Computed values

vanadium nickel germanide VNi7Ge2 [I4/mmm]
functional: AM05
unit-cell volume: 243.6 Å³
number of atoms in the cell: 20

intermetallic Ce2PdIn8 [P4/mmm]
functional: PBEsol
cell volume V (Z = 1): 260.3 Å³